DFT results

Q: What does r2SCAN+U give for rhombohedral Cr3Zn2MgO8 (R-3m, #166)?
A: The net magnetic moment μ is 0.57 μB/atom.

Task: estimate the r2SCAN + spin-orbit coupling result for DyCuGe (P63mc) (remark: The undoped crystal's own electrons and holes change the coefficient by 10 μV/K or more up to 10²¹ per cm³ at 300 K, up to 10²¹ at 600 K and up to 10²¹ at 900 K, and the second set's often at heavier doping and lower temperature too. Those values, of which some even have their sign reversed, hang on the overlap, and on giving electrons and holes the same relaxation time. r2SCAN can close a real gap. In the DFT code and without spin-orbit coupling, HSE06 gives these bands no gap).
Answer: intrinsic thermopower at room temperature -17 μV/K, intrinsic thermopower at 600 K -27 μV/K and intrinsic thermopower at 900 K -29 μV/K

Q: What does r2SCAN give for orthorhombic Sc4AsS2 (Cmcm, #63)?
A: The S 3p orbital occupancy per atom is 4.7 and the occupied S 3p band centre relative to EF is -5.62 eV.

Task: estimate the r2SCAN result for C8H20Br4N2Pb (P21/c).
Answer: r2SCAN Eg w/o SOC 2.91 eV

Q: What does r2SCAN+rVV10 give for Cs2AsTe3 (P21/c)?
A: The ΔHf is -0.77 eV/atom.

Task: estimate the r2SCAN+rVV10 result for monoclinic C4H10Cu2I2N2 (C2/c, #15).
Answer: C11 20.5 GPa, C12 15.3 GPa, C13 6.8 GPa, C22 45.3 GPa, C23 16.4 GPa and C33 32.7 GPa

Q: What does r2SCAN+U shifted to the HSE06 gap give for rhombohedral Co2O3 (cobalt(III) oxide) (R-3c, #167)?
A: The lowest photon energy with direct absorption coefficient α_dir ≥ 1 μm⁻¹ is 3.73 eV, the computed E_onset − Eg is 0.09 eV, the lowest photon energy with direct absorption coefficient α_dir ≥ 10 μm⁻¹ is 3.76 eV, the direct absorption coefficient at 589 nm is 0.00 per μm and the ideal solar cell efficiency η (thickness L = 0.5 μm, direct absorption) is 0.4 %.

Task: estimate the r2SCAN result for cubic Fe15Mn (Pm-3m, #221).
Answer: bulk modulus B 163 GPa

Q: What does r2SCAN+rVV10 give for orthorhombic BaCmAgPo3 (Cmcm, #63)?
A: The formation energy relative to the convex hull is 0.0 meV/atom, the cohesive energy (E_coh) is 3.99 eV/atom, the density is 8.90 g/cm^3, the net magnetisation is 0.00 μB per formula unit and the formation energy E_f calculated with spin–orbit coupling (SOC) is -1.078 eV/atom.

Q: What does r2SCAN give for ZrCoZn2 (Cmcm)?
A: The principal EFG component Vzz at the Zr site is 6.20 ×10²¹ V/m², the quadrupole asymmetry parameter for zirconium is 0.41, the abs(CQ) for Zr is 26.4 MHz, the max. NQR freq. (Zr) is 7.67 MHz, the principal EFG component Vzz at the Co site is -3.74 ×10²¹ V/m² and the quadrupole asymmetry parameter for cobalt is 0.27.

Q: What does r2SCAN+rVV10 with HSE06 band edges give for P21/m PbTi3O7(001) on Fd-3m Ag2MoO4(111)?
A: The VBM of PbTi3O7 relative to Ag2MoO4 is -0.147 eV and the CBM of PbTi3O7 relative to Ag2MoO4 is -0.357 eV.

Q: What does r2SCAN give for Ti8TaBi2 (C2/m)?
A: The Ti–Ti nearest-neighbor distance is 2.70 Å, the closest Ti–Ta contact distance is 2.82 Å and the closest Ti–Bi contact distance is 2.88 Å.

Q: What does PBEsol give for monoclinic PtLaGeSi (P21/m, #11) (remark: doubtful: it relaxed to a cell whose proportions differ from the given one's by over 8%; without LO-TO splitting)?
A: The highest optical phonon frequency at Γ is 339 cm-1.

Q: What does r2SCAN+rVV10 give for RbAg4Cl7 (Immm)?
A: The density of states at the Fermi energy is 0.38 per eV per atom.

Q: What does PBEsol+D3 give for rhombohedral Hg2Cd5Se7 (R3m, #160) (remark: doubtful: it includes the strain energy of another functional's geometry)?
A: The ΔHf is -0.42 eV/atom.

Q: What does r2SCAN give for orthorhombic Cu2Sr3Si3 (Cmcm, #63)?
A: The line resistivity at 8 nm linewidth and 300 K (square cross-section, r2SCAN with any spin-orbit coupling correction) is 41.6 micro-ohm cm, the Drude relaxation time at room temperature (r2SCAN, with any spin-orbit correction) is 9.5 fs, the phonon contribution to the resistivity at 77 K from Ziman's formula with the r2SCAN functional and any spin-orbit coupling (SOC) correction is 12.24 micro-ohm cm, the ωp (r2SCAN + SOC correction, if any) is 2.58 eV, the temperature coefficient of the phonon-limited resistivity at room temperature (r2SCAN, with any spin-orbit correction) is 0.365 % per K and the r2SCAN electrical resistivity anisotropy ratio (max/min, including any SOC correction) is 7.92.

Task: estimate the r2SCAN+rVV10 result for monoclinic C4H4N4Cl2 (P21/c, #14).
Answer: formation energy relative to the convex hull 189 meV/atom, cohesive energy (E_coh) 4.58 eV/atom and density 1.87 g/cm^3

Task: estimate the r2SCAN+rVV10 result for orthorhombic NbI2Br2 (011) (Immm, #71).
Answer: surface energy γ 0.13 J/m²

Task: estimate the r2SCAN result for tetragonal Pt3CoSc4 (I4/mmm, #139).
Answer: reflectance at 450 nm 34 %, reflectance at 550 nm 48 %, reflectance at 633 nm 59 % and reflectance at 650 nm 59 %

Q: What does PBEsol give for tetragonal Ni3Pt2Mo3Mn2 (P4/mmm, #123) (lattice parameters set to Mn2Fe3Pt2Ni3 values)?
A: The elastic constant C13 is 271.8 GPa, the elastic constant C33 is 438.2 GPa, the elastic constant C44 is 202.6 GPa, the max. atomic spin moment ms is 2.755 Bohr magnetons, the Voigt-Reuss-Hill Poisson ratio ν_VRH is 0.307 and the polycrystalline longitudinal sound velocity is 5.902 km s⁻¹.

Task: estimate the HSE06 + spin-orbit coupling result for the Zn0.8125Cd0.0625Mg0.125Te/GaSb heterojunction on a (110) GaSb substrate.
Answer: VBM of Zn0.8125Cd0.0625Mg0.125Te relative to GaSb -0.835 eV, computed band gap Eg of Zn0.8125Cd0.0625Mg0.125Te 1.970 eV and computed band gap Eg of GaSb 0.593 eV

Task: estimate the r2SCAN result for Y2Cu (C2/m).
Answer: N_4d(EF) of Y in states/(eV·Y atom) 0.92 and N_3d(EF) of Cu in states/(eV·Cu atom) 0.072

Task: estimate the r2SCAN result for monoclinic NbScCa2O6 (P21/c, #14).
Answer: average Bader volume of Ca 11.6 Å³, average Bader volume of Sc 8.2 Å³, average Bader volume of Nb 8.8 Å³ and average Bader volume of O 13.6 Å³

Q: What does r2SCAN+rVV10 give for tetragonal CoMnAsF (P4/nmm, #129)?
A: The mean atomic volume is 13.1 A^3/atom.

Q: What does r2SCAN+rVV10 give for orthorhombic SnSc4S2 (Cmcm, #63)?
A: The ΔHf is -1.52 eV/atom.

Q: What does r2SCAN give for MgPt2Zn5 (Immm)?
A: The N_5d(EF) of Pt in states/(eV·Pt atom) is 0.18 and the N_3d(EF) of Zn in states/(eV·Zn atom) is 0.007.

Task: estimate the r2SCAN result for hexagonal ZnCu6Pd (P-6m2, #187).
Answer: mean imaginary part of the interband dielectric function from 800 to 2500 nm 35

Q: What does HSE06 + spin-orbit coupling give for holes in tetragonal CuCaSF (P4/nmm, #129)?
A: The maximum PF/τ at room temperature is 21 ×10¹⁰ W/(m K² s), the maximum PF/τ at 600 K is 37 ×10¹⁰ W/(m K² s) and the maximum PF/τ at 900 K is 49 ×10¹⁰ W/(m K² s).

Task: estimate the N12 result for orthorhombic Al4P2AsSb (Amm2, #38) (remark: doubtful).
Answer: static k value 11.0

Task: estimate the r2SCAN+rVV10 with HSE06 band edges result for cadmium-site indium in tetragonal ordered Mg0.2Cd0.8S (I-4, #82) (growth conditions most conducive to defect formation).
Answer: E_form (EF at midgap) -0.50 eV

Q: What does MS2 give for tetragonal CuZrSiP (P4/nmm, #129)?
A: The computed band gap is 0.00 eV.

Q: What does HSE06 give for a germanium–zirconium defect pair (Ge_In–Zr_In) in bixbyite indium oxide?
A: The pairing energy (Ge_In^{•} + Zr_In^{•} -> (Ge_In–Zr_In)^{••}, isolated defects minus complex) is -0.29 eV.